Simulation summary

## KLaHf2O6 (Amm2)
SevenNet-l3i5 (machine-learned potential) results
volume of the conventional unit cell: 282.7 Å³
number of atoms in the cell: 20